Simulation summary

- Fe3Sn7 (Im-3m): r²SCAN calculated bandgap energy 0.00 eV
- ScNbIr2Sb2 (Pmn2_1), electrons as charge carriers: HSE06 + spin-orbit coupling maximum S²σ/τ at 300 K for abs(S) ≥ 100 μV/K 6.5 ×10¹⁰ W/(m K² s)
- Sm2GeB2O8 (Pbcn): r2SCAN shifted to the HSE06 gap (remark: 4f levels left out) direct-transition absorption onset at α = 1 × 10⁴ cm⁻¹ 6.97 eV, calculated absorption threshold measured from the band-gap energy 0.31 eV, direct-transition absorption onset at α = 10 × 10⁴ cm⁻¹ 7.47 eV, direct-transition absorption coefficient α(589 nm) 0.00 per μm, photovoltaic efficiency limit of a 0.5 μm film from direct optical transitions 0.0 %
- K2CoS2 (Ibam): r2SCAN+rVV10 C44 6.2 GPa, C55 15.7 GPa, C66 10.4 GPa
- Ti3Mg2 (R-3m), under biaxial strain of -2.4% in the (0001) plane: EAM (force field) softest optical mode frequency at q = 0 (negative if unstable) 176.9 cm-1
- Cu5RuO4 (C2/m): r²SCAN (remark: the magnetic order is undecided) magnetic moment per atom 0.00 μB/atom
- Cs8CmO6 (P-1): r2SCAN+rVV10 2p-projected electron count per O site in the occupied bands 5.2, O 2p-band center vs. VBM (occupied states) -1.47 eV
- Cu2SiGeAs2S2 (R3m), superlattice with a 2 + 2 repeat: GGA-PBEsol E_form -0.25 eV atom⁻¹
- TiRuIr6 (P4/mmm): r²SCAN wavelength at the reflectance minimum 610 nm, reflectance at the dip 64 %
- InLaPt2Al2 (P-3m1): SevenNet-l3i5 (machine-learned potential) softest optical mode frequency at q = 0 (negative if unstable) 46.86 cm-1
- K2TaBr6 (P21/c): r2SCAN+rVV10 modulus of the tantalum nuclear quadrupole coupling e²Qq/h 1732 MHz, highest-frequency Ta NQR line 345 MHz
- Pd2AsO4 (P-1): r²SCAN plasma energy ħω_p 1.82 eV, rms band velocity at the Fermi level 2.41 ×10⁵ m/s, ρλ 50.9 ×10⁻¹⁶ Ω m², ħω_p,min 0.53 eV, ωp,max 3.03 eV, resistivity × MFP along the best axis 22.5 ×10⁻¹⁶ Ω m²
- MnCoAs (F-43m): r²SCAN theoretical density 7.37 g cm⁻³, cohesive energy per atom 3.86 eV atom⁻¹, electronic density of states at the Fermi level N(EF) 0.576 per eV per atom
- Mg2ZrTiO6 (P4/mmm): GW (G0W0 from r2SCAN) calculated smallest valence-to-conduction band gap at the same k-point 2.171 eV
- Y3Rh7Ge4 (C2/m): r²SCAN energy width ΔE of the hyperbolic window 0.00 eV, average imaginary part of the interband relative permittivity (800–2500 nm) 42
- La3Ni (Pnma): revTPSS cell volume per atom 29.0 Å3/atom
- CsLiS (P4/nmm): r2SCAN+rVV10 convex hull distance ΔE_hull 0.0 meV atom⁻¹, cohesive energy per atom 3.24 eV atom⁻¹, theoretical density 3.75 g cm⁻³
- ZrNi2Zn20 (Fd-3m), single tin impurity atom: r²SCAN (remark: it replaces Zn; with a chemical potential of -0.14 eV for the replaced atom) E_sol relative to the pure solute element 0.11 eV
- La3AuAl3Sn2 (P-62m): r²SCAN main component Vzz of the EFG tensor at La 4.06 ×10²¹ V/m², lanthanum electric field gradient (EFG) asymmetry parameter 0.72, modulus of the lanthanum nuclear quadrupole coupling e²Qq/h 20.2 MHz, highest-frequency La NQR line 4.10 MHz, main component Vzz of the EFG tensor at Al 1.12 ×10²¹ V/m², aluminum electric field gradient (EFG) asymmetry parameter 0.09
- wurtzite BeO (P63mc), interstitial Cu: r2SCAN with HSE06 band edges (remark: further charges may be stable) (+3/+2) level relative to the valence band maximum 0.68 eV, (+3/+2) level's depth below the conduction band minimum 8.89 eV, (0/-1) level relative to the valence band maximum 7.34 eV, (0/-1) level's depth below the conduction band minimum 2.23 eV
- Zn3InAlO6 (R3m): r²SCAN dimensionless Fröhlich coupling strength for electrons 1.17, e⁻ polaron binding energy 82 meV, conduction-band polaron mass 0.34 m₀, dimensionless Fröhlich hole–phonon coupling constant 3.73, binding energy of the hole polaron 275 meV, polaronic hole mass 13 m₀
- NaEu(C2O4)(SO3)·3H2O (P-1): r2SCAN+rVV10 main component Vzz of the EFG tensor at Na -0.89 ×10²¹ V/m², sodium electric field gradient (EFG) asymmetry parameter 0.85, modulus of the sodium nuclear quadrupole coupling e²Qq/h 2.24 MHz, highest-frequency Na NQR line 1.25 MHz, main component Vzz of the EFG tensor at S -20.4 ×10²¹ V/m², sulfur electric field gradient (EFG) asymmetry parameter 0.08
- A-lanthana, +3% [11-20] uniaxial strain, lateral dimensions fixed: GGA-PBEsol softest optical mode frequency at q = 0 (negative if unstable) 99.22 cm-1, one-third of the trace of the high-frequency dielectric tensor 4.870, n_avg (long-wavelength limit, mean over directions) 2.207 [experimental value: unstrained La2O3 (P-3m1): electronic permittivity 4 (from refractive index squared), refractive index 2]
- tetragonal spinel CuRh2O4: r²SCAN modulus of rigidity (G) 47.7 GPa, Young's modulus of elasticity 131 GPa, Poisson ratio (ν) 0.38, theoretical density 7.27 g cm⁻³, bulk modulus 162 GPa, elastic anisotropy index Aᵁ 0.68
- Ti2(PO4)3 (R-3c), (10-11) surface, ending in O (out of TiO) over half a plane of O, P, O, O, Ti (out of TiO) and O: r²SCAN surface relaxation Δz of the outer O atoms (relative to the slab center, outward positive) -0.08 Å
- MgZn5S3Se3 (P3m1): GGA-PBEsol softest optical mode frequency at q = 0 (negative if unstable) 32.22 cm-1, one-third of the trace of the high-frequency dielectric tensor 6.353, lattice thermal conductivity κ⊥ (normal to c) at 300 K 12.86 W/(m K), mean κ_lat of the monoisotopic crystal at T = 300 K 11.45 W/(m K), n_avg (long-wavelength limit, mean over directions) 2.520
- HfZrO4 (Pc), Mg on Hf's site next to Sc on Hf's site, an ordered alloy: HSE06 binding energy for EF at midgap (positive if bound) -0.28 eV, binding energy for EF at the CBM (positive if bound) -0.28 eV
- PtAu5Ag4 (P4/mmm), Ni replacing Ag (site 1 of 2), 1-in-16 replacement: r2SCAN+rVV10 N(E) within ~0.4 eV of EF 0.392 states/eV per atom
- YScSb2 (R-3m), Sn replacing Sb, 1-in-14 replacement: PET-OMat-S (machine-learned potential) ΔE_sub 1.15 eV
- Sr2Ag2In (C2/c): r²SCAN ε2 at 0.5 eV excluding the intraband (Drude) term 76, ε2 at 0.75 eV excluding the intraband (Drude) term 49, ε2 at 1 eV excluding the intraband (Drude) term 39, ε2 at 1.25 eV excluding the intraband (Drude) term 28, ε2 at 1.5 eV excluding the intraband (Drude) term 21, ε2 at 2 eV excluding the intraband (Drude) term 12
- C22H24O16Pr2 (P-1): r2SCAN+rVV10 shifted to the HSE06 gap long-wavelength refractive index 1.69, optical dielectric constant 2.86, refractive index n (λ = 589 nm) 1.73, Δn (long-wavelength limit) 0.210, double refraction for 589 nm light 0.239, Abbe number (νd) 27
- cinnabar-type mercury telluride, Li replacing Hg: HSE06 (+1/-1) level relative to the valence band maximum 0.15 eV, (+1/-1) level's depth below the conduction band minimum 0.80 eV